Ag1 Br4 V1 (space group C2/c) by HSE06 hybrid DFT -> calculated band gap 1.86 eV
As1 Ba1 Pt1 (space group P-6m2) by HSE12 -> calculated band gap 0.00 eV
LiHgCl3 (space group Cmc21) by HSE06 hybrid DFT -> calculated band gap 3.23 eV
C13H13ClCuN2O2 (space group P-1) by HSE06 hybrid DFT -> calculated band gap 2.35 eV